{"formula": "YPtZn", "sg": "I4mm, no. 107", "xc": "PBEsol", "conventional cell volume (6 atoms) [Å³]": 111.2, "volume per atom [Å³]": 18.54}
{"formula": "NbIrCuAl", "sg": "F-43m, no. 216", "xc": "LDA", "unit cell volume (16 atoms) [Å³]": 226.0}
{"formula": "Fe2CoIr", "sg": "P4/mmm, no. 123", "xc": "r2SCAN+rVV10", "conventional cell volume [Å³]": 98.88, "number of atoms in the cell": 8}
{"formula": "Ca5Ag2Ge", "sg": "I4/mcm, no. 140", "xc": "r2SCAN", "volume of the unit cell (32 atoms) [Å³]": 915.2, "volume per atom [Å³]": 28.60}
{"formula": "Nb5Ga2As", "sg": "I4/mcm", "xc": "r2SCAN", "volume of the unit cell [Å³]": 536.3, "number of formula units Z": 4}
{"formula": "VGaSe2", "sg": "R-3m, no. 166", "xc": "PBEsol", "volume of the unit cell (hexagonal axes, 12 atoms) [Å³]": 238.7, "volume per atom [Å³]": 19.89}
{"formula": "Be2Br3I", "sg": "P1", "xc": "HSE06+D3", "unit cell volume [Å³]": 186.3, "number of atoms in the cell": 6}
{"formula": "Fr3Cu3Sb2", "sg": "R-3m, no. 166", "xc": "r2SCAN+SOC", "cell volume V (hexagonal axes) [Å³]": 878.1, "number of atoms in the cell": 24}
{"formula": "BaSrHf2O6", "sg": "P4/mmm", "xc": "r2SCAN", "cell volume V [Å³]": 141.3, "number of atoms in the cell": 10, "volume per atom [Å³]": 14.13}
{"formula": "Pt3ZnPb2", "sg": "Cmcm, no. 63", "xc": "r2SCAN", "unit cell volume (Z = 4) [Å³]": 482.5}
{"formula": "RbAu2PSe4", "sg": "I222, no. 23", "xc": "rev-vdW-DF2", "unit-cell volume [Å³]": 463.6, "number of atoms in the cell": 16}
{"formula": "Ca3Ir4Sn4", "sg": "I-43m", "xc": "r2SCAN", "volume of the conventional unit cell (22 atoms) [Å³]": 512.8}
{"formula": "NpCu2Ge2", "sg": "I4/mmm, no. 139", "xc": "r2SCAN", "conventional cell volume [Å³]": 171.7, "number of atoms in the cell": 10}
{"formula": "ZrPtSi2", "sg": "Pmn2_1, no. 31", "xc": "PBEsol", "unit cell volume [Å³]": 123.7, "number of atoms in the cell": 8, "volume per atom [Å³]": 15.46}
{"formula": "ScBiSe2Te", "sg": "R3m, no. 160", "xc": "PET-OMat-S+D3(BJ) (machine-learned potential)", "unit cell volume (hexagonal axes, 15 atoms) [Å³]": 403.4}
{"formula": "BiTe2", "sg": "C2/m", "xc": "r2SCAN", "volume of the unit cell [Å³]": 440.9, "number of atoms in the cell": 12}